Calculated properties

crystal; space group; method; result
Co₄YSb₂; P4₂/mnm; r2SCAN; "nearest neighbours (Co–Co) 2.39 Å; nearest neighbours (Co–Sb) 2.57 Å; nearest neighbours (Y–Sb) 3.04 Å"
AlY₂B₂; Cmmm; r2SCAN; "nearest neighbours (B–B) 1.82 Å; nearest neighbours (Y–B) 2.66 Å; nearest neighbours (Al–B) 2.83 Å"